Simulation summary

wurtz-stannite Ag2CdSnS4 by DFT (r2SCAN) => band edge's slope at 300 K (conduction edge at a fixed lattice) -0.11 meV/K, band edge's zero point shift (conduction edge at a fixed lattice) -33 meV, band edge's shift at 300 K (conduction edge at a fixed lattice) -54 meV
tetragonal bismuth oxyselenide (I4/mmm, No. 139) by DFT (r2SCAN) => band edge's slope at 300 K (conduction edge at a fixed lattice) 0.14 meV/K, band edge's zero point shift (conduction edge at a fixed lattice) -34 meV, band edge's shift at 300 K (conduction edge at a fixed lattice) 11 meV